Simulation summary

According to r2SCAN with HSE06 band edges, an Al-on-Sn substitution (AlSn) in Ag₂MgSnS₄ [P4̄2m] (defect formation energy minimized over growth conditions) has a defect formation energy at mid-gap of 0.47 eV. According to r2SCAN, Ba₂Au₆AlBi [R3̄m] has a small-sphere absorption in water over the 400–700 nm range of 21 μm²/μm³ and a small-sphere absorption in water over the 700–1350 nm range of 5.5 μm²/μm³. According to PBEsol, Zn₂HgS₂Te [I4̄m2] has a theoretical density of 6.021 g cm⁻³, a mean nearest-neighbour distance of 2.437 Å, a lattice parameter a of 4.080 Å, a c-axis lattice parameter of 17.34 Å and a ⟨d_NN⟩ (Zn site, 4-fold coordination) of 2.480 Å. At the r2SCAN level, a S-on-O substitution (SO) (site 4 of 6) in Ca₂AgTeO₆ [P1] (1 in every 18 substituted) (remark: doubtful: it includes the strain energy of another functional's geometry) shows a substitutional energy of 2.45 eV. According to r2SCAN, cubic KSbO₃ has a conduction-band effective mass of 0.39 m₀. According to LDA, rock-salt ScP has a VRH Poisson's ratio of 0.240, a polycrystalline longitudinal sound velocity of 7.525 km s⁻¹, a polycrystalline shear wave velocity of 4.401 km s⁻¹ and a Debye temperature from elastic constants of 557.9 K. At the r2SCAN level, La3RhGa [C2/m] shows a real part ε_1 of the complex permittivity for 633 nm light of -2.4 and an absorptive part ε_2 of the complex permittivity for 633 nm light of 21. According to r2SCAN with HSE06 band edges, a K-on-Ba substitution (KBa) in BaMoO₃(SeO₃) [P2₁/c] (defect formation energy minimized over growth conditions) has an E_f(q = +1, E_F = E_VBM) of 1.22 eV, an E_f(q = 0, E_F = E_VBM) of 1.52 eV and an E_f(q = -1, E_F = E_VBM) of 2.60 eV. At the HSE06 with spin–orbit coupling level, conduction electrons in AgCNH₂S₂ [I4̄2d] shows a thermoelectric power (TEP) at 900 K with doping of 1e+18 per cubic centimetre of -650 μV K⁻¹, a thermoelectric power (TEP) at 900 K with doping of 1e+19 per cubic centimetre of -452 μV K⁻¹, a thermoelectric power (TEP) at 900 K with doping of 1e+20 per cubic centimetre of -257 μV K⁻¹ and a thermoelectric power (TEP) at 900 K with doping of 1e+21 per cubic centimetre of -80 μV K⁻¹. At the r2SCAN level, Zr5Sn3P [P63/mcm] shows a vibrational contribution to the free energy at 50 K of 31 meV/atom, a vibrational contribution to the free energy at 100 K of 27 meV/atom, a vibrational contribution to the free energy at 200 K of 8 meV/atom, a vibrational contribution to the free energy at 298 K of -21 meV/atom, a vibrational contribution to the free energy at 600 K of -155 meV/atom and a vibrational contribution to the free energy at 1000 K of -391 meV/atom. According to r2SCAN+U+rVV10, K₃Mn₂I₈ [R3̄m] has an electric field gradient (EFG) V_zz at manganese nuclei of -2.27 ×10²¹ V/m², an asymmetry parameter η of the Mn EFG tensor of 0.00, an abs(C_Q) for Mn of 18.1 MHz and a highest NQR transition frequency for Mn of 5.42 MHz. According to HSEsol, Cu₂InGaS₄ [I4̄2m] has a theoretical E_g of 1.36 eV. At the LDA level, BaSc₂AgZn [I4mm] shows a DOS within ~0.2 eV of E_F of 1.268 states/eV per atom. At the HSE06 with spin–orbit coupling level, ZnGa4As4S [R3m] shows a thermopower S (undoped, T = 900 K) of -540 μV K⁻¹. According to r2SCAN+rVV10 shifted to the HSE06 gap, NbSeS [P63mc] has a n_⊥c (λ = 589 nm) of 3.05 and a refractive index along the c axis at 589 nm of 2.47. According to r2SCAN+rVV10 with HSE06 band edges, a S vacancy (VS) in SrLaAuSe₂S [Cmcm] (remark: further charges may be stable) has a ZPL (e⁻ capture at q = +2) of 1.38 eV, a Franck–Condon shift for electron capture at charge +2 of 0.53 eV, an average phonon energy for electron capture in charge state +2 of 11 meV, a lower limit of the Huang-Rhys parameter for electron capture at q = +2 of 47.5, a classical energy barrier to non-radiative electron capture by the defect in charge state +2 of 0.34 eV and a PL peak position for radiative electron capture by the +2 charge state of 0.85 eV.